First-principles data

Within r2SCAN+rVV10 with HSE06 band edges, vanadium on the Mg site in Ag1 Al1 Mg2 Te4 (I-42m) (remark: further charges may be stable) is found to have a 300 K emission peak width (FWHM) for capture of a CBM electron by the +1 charge state of 0.29 eV.